DFT (r2SCAN) run on monoclinic SnTa2O6 in C2/c finished: total magnetic moment = 0.00 μB per formula unit